- Be16SnGe15As32 (P-4, no. 81): r2SCANh net moment per formula unit 0.00 μB
- Fe9Al8In4 (P1): HSE06 (remark: another spin order may be lower) net moment per formula unit 20.38 μB